Crystal & Space group & System & measured & Method & Remark & Result \\
\hline
InP (indium phosphide) & P4$_2$/mnm & - & InP (F-43m): static permittivity = 12.56 (300 K) & r2SCAN and r2SCAN+rVV10 & - & static dielectric constant κ 11.5 \\
Nb$_3$Cs$_2$O$_5$Cl$_7$ & C2/c & - & - & r2SCAN+rVV10 shifted to the HSE06 gap & - & refractive index n (λ → ∞) 1.97; high-frequency dielectric constant ε$_∞$ 3.90; refractive index at 589 nm 2.05; optical birefringence (λ → ∞) 0.059; Δn at 589 nm 0.081; Abbe value 16 \\
InBiO$_4$ & P2/c & - & - & r2SCAN+rVV10 & - & shear modulus 59 GPa; Young's modulus (Y) 157 GPa \\
L10 AgAu & P4/mmm & - & - & DFT-r2SCAN & - & principal EFG component V$_{zz}$ at the Ag site -2.46 ×10²¹ V/m²; asymmetry parameter of the electric field gradient at Ag 0.00 \\
Mg$_6$ScCa & P4/mmm & - & - & DFT-r2SCAN & - & average volume of calcium atoms by Bader partitioning 16.4 Å^3; average volume of scandium atoms by Bader partitioning 19.4 Å^3; average volume of magnesium atoms by Bader partitioning 27.2 Å^3 \\
CoMg$_3$La & P2$_1$/m & - & - & DFT-r2SCAN & - & ρλ along the worst axis 46.1 ×10⁻¹⁶ Ω m² \\
GaCs$_4$Cl$_5$ & I4 & - & - & r2SCAN with spin–orbit coupling & - & valence-band spin splitting 0.00 meV; conduction-band spin splitting Δ$_c$ 10 meV \\
CrMnCsF$_6$ & P312 & - & - & DFT-HSE06 & - & calculated energy gap 5.05 eV \\
Zn$_3$Cd$_3$SeTe$_5$ & P3m1 & at 0.5 gigapascals & - & r2SCAN0 & - & calculated energy gap 2.12 eV \\
YAl3O6 & C2/c & - & - & DFT-HSE06 & - & calculated energy gap 6.25 eV \\
InCoCuO$_4$ & P4$_1$22 & - & - & r2SCAN+U & - & formation energy -1.25 eV per atom \\
Ag$_2$RuSc$_3$ & P4/mmm & - & - & PET-OMat-S (machine-learned potential) & - & lowest q = 0 optical phonon frequency ν$_{opt}$ (minus sign if imaginary) 73.58 cm-1 \\
Al$_2$NiCo$_3$ & Cm & -0.8% equibiaxial strain in (100) & - & DFT-PBEsol & - & cell volume per atom 11.2 Å3/atom \\
LiNb$_{0.125}$Ta$_{0.875}$O$_3$ & R3c & chemically disordered alloy & - & DFT-HSE06 & - & band gap to the lowest conduction band at (0, 0.5, 1) on the Brillouin zone boundary 5.34 eV; band gap from the valence band maximum to the conduction band edge near k = (0, 0.12, 0.01) 5.35 eV; band gap from the valence band maximum to the conduction band edge near k = (0.23, 0.38, 1) 5.40 eV; band gap from the valence band maximum to the conduction band edge near k = (0.26, 0.27, 0.64) 5.47 eV; band gap from the valence band maximum to the conduction band edge near k = (0.23, 0.13, 0.13) 5.54 eV \\
Ir$_2$La$_5$O$_{12}$ & C2/m & - & - & DFT-r2SCAN & - & formation energy -2.81 eV per atom \\
film of TaB (010) on tetragonal BaTiO$_3$ (100) & - & - & - & r2SCAN+rVV10 with HSE06 band edges & this method failed a lab check: a barrier's change between two metals on one substrate & electron barrier height 0.0908 eV; hole barrier height 3.19 eV \\
Y$_6$SbP$_2$Te$_3$ & C2/m & - & - & r2SCAN+rVV10 & - & bulk modulus K 73 GPa \\
AgHfMgSc & P4mm & - & - & DFT-r2SCAN & - & principal EFG component V$_{zz}$ at the Sc site -0.92 ×10²¹ V/m²; asymmetry parameter of the electric field gradient at Sc 0.00; magnitude of e²qQ/h at the Sc site 4.90 MHz; highest pure quadrupole resonance frequency of scandium 1.05 MHz; principal EFG component V$_{zz}$ at the Mg site -0.41 ×10²¹ V/m²; asymmetry parameter of the electric field gradient at Mg 0.00 \\
Be$_2$La$_4$SrBaO$_{10}$ & P2$_1$ & - & - & DFT-r2SCAN & - & formation energy -3.36 eV per atom \\
Cr$_2$Cs$_3$Cl$_9$ & P6$_3$/mmc & - & - & r2SCAN+U+rVV10 & - & bulk modulus K 16 GPa \\
TiS3 & P21/m & - & - & r2SCAN+rVV10 & - & formation energy -1.16 eV per atom \\
Pmmn Cu3Al(100) on Pmc21 AlGaN2(010) [wurtzite (10-10)], fit 3 & - & - & - & r2SCAN+rVV10 & - & shortest interatomic distance across the interface 1.93 Å; interface dipole (ID) 0.484 eV \\
CdI2-type germanium disulfide & - & - & - & DFT-HSE06 & - & calculated minimum direct energy gap 1.97 eV \\
Pd$_2$PtZr & Cmcm & - & - & DFT-HSE06 & - & calculated energy gap 0.00 eV \\